Computed values

## Ge2LaNi2 (No. 139)
PBEsol results
volume of the unit cell (10 atoms): 168.7 Å³

## Cl2PPbSc (No. 187)
rVV10 results
volume of the unit cell: 171.1 Å³
number of formula units Z: 1
volume per atom: 34.22 Å³

## CIrLa (No. 131)
r2SCAN results
unit cell volume: 114.7 Å³
number of atoms in the cell: 6

## SiSn (F-43m)
GFN1-xTB (tight binding) results
unit cell volume (8 atoms): 219.5 Å³

## AlGa2InO6 (No. 1)
PBEsol results
unit cell volume (20 atoms): 208.5 Å³

## MoN4TiZr2 (No. 139)
SevenNet-0 (machine-learned potential) results
unit cell volume (16 atoms): 178.9 Å³

## HfSiO4 (I41/amd)
PBEsol results
unit cell volume (Z = 4): 256.6 Å³

## Sc4Al3 (P6/mmm)
LDA results
cell volume V (7 atoms): 133.4 Å³

## AlSi2Sr (No. 164)
SG4 results
cell volume V: 177.2 Å³
number of atoms in the cell: 8

## AlGa3InP5 (No. 160)
PBEsol results
volume of the unit cell (hexagonal axes): 635.7 Å³
number of formula units Z: 3

## FKO10Si4Sr2 (No. 2)
r2SCAN results
cell volume V (Z = 4): 1025 Å³
volume per atom: 14.24 Å³

## GaHO3S (No. 2)
PBEsol results
unit cell volume: 161.8 Å³
number of atoms in the cell: 12

## Ba2CdO6Ru (No. 225)
PBEsol results
conventional cell volume (Z = 4): 561.7 Å³
volume per atom: 14.04 Å³

## AuIrSe2 (No. 166)
r2SCAN results
volume of the conventional unit cell (hexagonal axes): 267.6 Å³
number of atoms in the cell: 12

## Co3NiGa4Ge4 (I-42m)
r2SCAN results
remark: not the ground state
unit cell volume: 343.0 Å³
number of formula units Z: 2

## CuFrLiPo2 (No. 119)
HSE06 results
unit cell volume (10 atoms): 329.1 Å³